Calculated properties

With vdW-DF2, we obtain for spinel Fe$_{2}$MnO$_{4}$ [Fd-3m, #227] a shear modulus (isotropic average) of 51.9 GPa, an isotropic Young's modulus of 139 GPa, an isotropic Poisson ratio ν of 0.336, a c$_{11}$ of 187 GPa, a c$_{12}$ of 118 GPa and a c$_{13}$ of 118 GPa.